Computed values

Within HSE06, orthorhombic GaAlIr2O8 in Imm2, No. 44 is found to have a cell volume of 237.7 Å³ and a number of formula units Z of 2. Mg2NiIr3Sn4 in P-4m2 was studied in r²SCAN, where its unit cell volume (10 atoms) equals 199.1 Å³. rhombohedral Co4Se7S in R3, No. 146 was studied in PBEsol, where its cell volume V (hexagonal axes) equals 552.7 Å³, its number of atoms in the cell equals 36 and its volume per atom equals 15.35 Å³. Within PET-OMAD-S (machine-learned potential), Rh2Zn3Pt3 in C222 is found to have a unit cell volume of 223.3 Å³, a number of formula units Z of 2 and a volume per atom of 13.96 Å³. Within LDA, B3NPAs in P3m1 is found to have a unit-cell volume (Z = 1) of 61.73 Å³. PdPt2Cl6 in P21/c was studied in r2SCAN+rVV10, where its conventional cell volume equals 394.4 Å³, its number of atoms in the cell equals 18 and its volume per atom equals 21.91 Å³. monoclinic ZnNaCsO2 in C2/c, No. 15 was studied in r²SCAN, where its unit cell volume (20 atoms) equals 330.6 Å³. Within r²SCAN, cubic sodium bismuthate (NaBiO3) in Fd-3m, No. 227 is found to have a cell volume V of 1238 Å³ and a number of atoms in the cell of 80. Within PBE+D3, tetragonal Cd2SSe in P-4m2, No. 115 is found to have a unit-cell volume of 106.6 Å³ and a number of formula units Z of 1. Within PBEsol, tetragonal TaMoCN in P4/mmm, No. 123 is found to have a unit cell volume of 41.47 Å³, a number of formula units Z of 1 and a volume per atom of 10.37 Å³. LaMg2MnN4 in Pmn21 was studied in r²SCAN, where its conventional cell volume (16 atoms) equals 220.2 Å³ and its volume per atom equals 13.76 Å³. GaTiF6 in P-1 was studied in r2SCAN+U, where its unit-cell volume equals 100.2 Å³ and its number of atoms in the cell equals 8. Re3Se2Te4 in P-6m2 was studied in rVV10, where its unit cell volume (Z = 1) equals 232.4 Å³ and its volume per atom equals 25.82 Å³. hexagonal VTaC2 in P-6m2, No. 187 was studied in PBEsol, where its unit-cell volume equals 46.94 Å³ and its number of atoms in the cell equals 4. Within r2SCAN+rVV10, tetragonal Th4CuSe3 in I4/mmm, No. 139 is found to have a unit-cell volume of 415.7 Å³ and a number of formula units Z of 2. orthorhombic ErNa3Cl6 in Fddd, No. 70 was studied in r2SCAN+rVV10, where its unit cell volume (80 atoms) equals 2029 Å³.